{"formula": "monoclinic In2S5", "sg": "No. 9", "xc": "r2SCAN", "refractive index with the optical electric field at polar angle 88° from the z-axis and azimuthal angle 180° from the x-axis": 2.462, "refractive index nb (E ∥ b)": 2.553, "refractive index with the optical electric field at polar angle 2° from the z-axis and azimuthal angle 0° from the x-axis": 2.664}